Simulation summary

ScZrTaV in Pmm2, orthorhombic by MACE-MPA-0 (machine-learned potential) => unit cell volume 75.82 Å³, number of formula units Z 1
Rb2LaBiTe4 in P2/m, monoclinic by r2SCAN+SOC => unit cell volume 324.2 Å³, number of atoms in the cell 8
SrZnI4 in Pnma, orthorhombic by r2SCAN+rVV10 => unit cell volume (24 atoms) 1013 Å³
IrF3 in R-3c, rhombohedral by r2SCAN+rVV10 => unit cell volume (hexagonal axes) 282.7 Å³, number of atoms in the cell 24, volume per atom 11.78 Å³
Nd8NiGa7O24 in P-1, triclinic by r2SCAN+U => unit cell volume 462.0 Å³, number of formula units Z 1
PbHgBr2I2 in C2/m by HSE06+D3(BJ) => unit cell volume (Z = 2) 411.8 Å³, volume per atom 34.32 Å³
Cu3Sn in P63/mmc, hexagonal by PBE => unit cell volume 116.7 Å³, number of atoms in the cell 8, volume per atom 14.59 Å³
MoIrGa in I4mm by r2SCAN => unit cell volume 87.06 Å³, number of atoms in the cell 6, volume per atom 14.51 Å³
phenacite-type Ge3N4 by PBE => unit cell volume 180.2 Å³, number of atoms in the cell 14, volume per atom 12.87 Å³
Ta5Au in C2/m by MS1 => unit cell volume 209.6 Å³, number of formula units Z 2
YNiSi in P4/nmm, tetragonal by OFR2 => unit cell volume 104.2 Å³, number of formula units Z 2, volume per atom 17.37 Å³
NbW2Ge2Si4 in I4mm, tetragonal by MACE-MPA-0 (machine-learned potential) => unit cell volume 258.5 Å³, number of formula units Z 2
LiAgTa2O6 in R3, rhombohedral by MACE-MPA-0 (machine-learned potential) => unit cell volume (hexagonal axes, 30 atoms) 357.4 Å³
CeRuCo in Imma, orthorhombic by PET-OMat-S (machine-learned potential) => unit cell volume 196.8 Å³, number of formula units Z 4
SnGeSe2 in R-3m, rhombohedral by r2SCAN => unit cell volume (hexagonal axes) 295.9 Å³, number of atoms in the cell 12
Zr5Sn3Se in P63/mcm, hexagonal by r2SCAN => unit cell volume 389.7 Å³, number of atoms in the cell 18